- Mn2NZn (space group Cmcm), double counting: fixed, bands: r2scan, kelvin: 600: r2SCAN+DMFT at 600 K with a fixed double counting, paramagnetic paramagnet's gap by DMFT 0.0 eV, paramagnet's largest lasting local moment along one axis by DMFT 2.53 μB, largest instantaneous local moment along one axis by DMFT 3.01 μB
- Al3RuSc6 (space group P21/m): r2SCAN nearest neighbours (Sc–Ru) 2.67 Å, nearest neighbours (Sc–Al) 2.85 Å
- BrCs2NO3 (space group Pnma), (001) surface plane: r2SCAN+rVV10 surface energy 0.21 J/m²
- AlBaCuS3 (space group Cmcm): PBEsol calculated band gap 0.76 eV
- Cs6Cr2O7 (space group P21/c), (10-2) surface, ending in CsO over Cs: r2SCAN+U (remark: The ionisation energy lies outside the usual range, so it may be wrong) moment within spheres of topmost atoms (Cr) 1.47 μB
- CsGaSe2 (space group C2/c), at 2 GPa: PBEsol lowest optical phonon at the zone centre (negative if imaginary) 34.67 cm⁻¹, mean electronic relative permittivity 5.192, long-wavelength refractive index (mean over directions) 2.279
- K2S3Ti (space group C2/c), p-type transport: HSE06 + SOC Seebeck coefficient at 600 K (doping 1e+18 per cm³) 669 μV/K, Seebeck coefficient at 600 K (doping 1e+19 per cm³) 471 μV/K, Seebeck coefficient at 600 K (doping 1e+20 per cm³) 275 μV/K, Seebeck coefficient at 600 K (doping 1e+21 per cm³) 95 μV/K
- C14H12N2O4 (space group P-1): r2SCAN+rVV10 shifted to the HSE06 gap refractive index at 589 nm (at 29° from a) 1.52, refractive index at 589 nm (nearly perpendicular to the ac plane) 1.98, refractive index at 589 nm (at 33° from c) 2.11
- C36 MgNi2: r2SCAN magnetisation 0.17 T, spin polarisation at Fermi level -42 %
- GeRu2Zn6 (space group C2/m), 99Ru Mössbauer spectrum: r2SCAN isomer shift against Ru metal (Ru) -0.65 mm/s, quadrupole coupling (Ru) 0.37 mm/s, field gradient Vzz (Ru) 4.81 ×10²¹ V/m², field gradient's asymmetry (Ru) 0.91
- NaNbO2F2 (space group P21/c), (100) surface, ending in F over Na, from the bulk band edges: HSE06 surface ionization energy 8.23 eV
- B2K3LuO6 (space group Pnnm): r2SCAN electrons per atom (filled shells, B 2p) 1.1, band centre from the valence band top (filled shells, B 2p) -4.26 eV, electrons per atom (filled shells, O 2p) 5.0, band centre from the valence band top (filled shells, O 2p) -2.59 eV
- PSb2Ti4 (space group Pbam): r2SCAN resistivity times mean free path along worst axis 38.4 ×10⁻¹⁶ Ω m²
- AuCa2Cu (space group P21/m): r2SCAN interband ε2 (0.5 eV) 40, interband ε2 (0.75 eV) 36, interband ε2 (1 eV) 27, interband ε2 (1.25 eV) 16, interband ε2 (1.5 eV) 13, interband ε2 (2 eV) 11
- La2MgO4 (space group Imma): PBEsol lowest optical phonon at the zone centre (negative if imaginary) -118.4 cm⁻¹, mean electronic relative permittivity 4.330, long-wavelength refractive index (mean over directions) 2.081
- AgSnSb (space group F-43m), +2.25% uniaxial strain along [001]: PBEsol+D3(BJ) (remark: doubtful) lowest optical phonon at the zone centre (negative if imaginary) 74.67 cm⁻¹
- AgBaGe2Pd (space group I-4m2): r2SCAN mean Bader basin volume (Ba) 25.0 Å³, mean Bader basin volume (Pd) 21.7 Å³, mean Bader basin volume (Ag) 20.6 Å³, mean Bader basin volume (Ge) 21.4 Å³
- C3Ta3Ti2W (space group P3m1): PET-OMAD-S (machine-learned potential) bulk modulus 209 GPa
- Pm-3m ScRh3(111) on a R-3c Al2O3(0001) substrate: r2SCAN+rVV10 (remark: this method failed a lab check: work of separation) work of separation 2.06 J/m²
- Cd2HgS2Se (space group Cmc21), (100) surface plane, 18.9 Å film: HISS surface electron affinity 4.41 eV
- Al3In4NP6 (space group R3m): r2SCAN calculated band gap 0.00 eV
- GaN3Sr3 (space group P63/m), gap: HSE06, wavelength: 589, thickness: 500: r2SCAN with independent particles and HSE06's gap, at long wavelengths long-wave refractive index by independent particles 2.41, long-wave birefringence by independent particles 0.425
- Co3Ge2Sn (space group P6/mmm), neutral Ge vacancy defect, 36-atom cell, from the pure elements: PBEsol defect formation energy 3.08 eV
- BaIr2Ru (space group R3m): PBEsol elastic constant C13 16.78 GPa, elastic constant C33 138.5 GPa, elastic constant C44 12.84 GPa, Poisson's ratio (Hill average) 0.325